Simulation summary

* scandium indium gallium sulfide (ScInGa2S6) in P31: r²SCAN, quasi-harmonic to first order, at constant pressure, with the electrons' part, if any heat capacity at constant pressure at 300 K by r2SCAN 225 J/(mol K)
* hafnium zirconium nitride (Hf3Zr5N8) in P-6m2: r²SCAN, quasi-harmonic to first order, at constant pressure, with the electrons' part, if any heat capacity at constant pressure at 300 K by r2SCAN 317 J/(mol K)
* hafnium rhodium oxide (Hf3RhO) in Cmcm: r²SCAN, quasi-harmonic to first order, at constant pressure, with the electrons' part, if any heat capacity at constant pressure at 300 K by r2SCAN 120.0 J/(mol K)
* Y2SbSe in R-3m: r²SCAN, quasi-harmonic to first order, at constant pressure, with the electrons' part, if any heat capacity at constant pressure at 300 K by r2SCAN 99.2 J/(mol K)
* NiAs-type nickel antimonide (NiSb): r²SCAN, quasi-harmonic to first order, at constant pressure, with the electrons' part, if any heat capacity at constant pressure at 300 K by r2SCAN 49.4 J/(mol K) [observed: heat capacity = 49.7 J/(mol K) (B8, 298 K)]
* zirconium tin oxide (ZrSn3O8) in Immm: r²SCAN, quasi-harmonic to first order, at constant pressure, with the electrons' part, if any heat capacity at constant pressure at 300 K by r2SCAN 226 J/(mol K)
* Mo2GaB2 in Pmmn: r²SCAN, quasi-harmonic to first order, at constant pressure, with the electrons' part, if any heat capacity at constant pressure at 300 K by r2SCAN 99.5 J/(mol K)
* calcium gallium oxide (Ca5Ga6O14) in Cmc21: r²SCAN, quasi-harmonic to first order, at constant pressure, with the electrons' part, if any heat capacity at constant pressure at 300 K by r2SCAN 485 J/(mol K)
* Rh4SbTe3 in P63/mmc: r²SCAN, quasi-harmonic to first order, at constant pressure, with the electrons' part, if any heat capacity at constant pressure at 300 K by r2SCAN 202.4 J/(mol K)
* sulvanite copper niobium selenide (Cu3NbSe4) in P-43m: r²SCAN, quasi-harmonic to first order, at constant pressure, with the electrons' part, if any heat capacity at constant pressure at 300 K by r2SCAN 190.4 J/(mol K)
* UCoC2 in P4/nmm: r²SCAN, quasi-harmonic to first order, at constant pressure, with the electrons' part, if any heat capacity at constant pressure at 300 K by r2SCAN 81.2 J/(mol K)
* lanthanum aluminum oxide (La3AlO6) in Cmc21: r²SCAN, quasi-harmonic to first order, at constant pressure, with the electrons' part, if any heat capacity at constant pressure at 300 K by r2SCAN 203 J/(mol K)
* La2Ga2Si3 in C2/m: r²SCAN, quasi-harmonic to first order, at constant pressure, with the electrons' part, if any heat capacity at constant pressure at 300 K by r2SCAN 167.3 J/(mol K)
* lanthanum iridium oxide (La4Ir6O19) in I23: r²SCAN, quasi-harmonic to first order, at constant pressure, with the electrons' part, if any heat capacity at constant pressure at 300 K by r2SCAN 571 J/(mol K)
* SrCu2GeSe4 in Ama2: r²SCAN, quasi-harmonic to first order, at constant pressure, with the electrons' part, if any heat capacity at constant pressure at 300 K by r2SCAN 194.4 J/(mol K)
* MnGeO4 in P2/c: r²SCAN, quasi-harmonic to first order, at constant pressure, with the electrons' part, if any heat capacity at constant pressure at 300 K by r2SCAN 103.2 J/(mol K)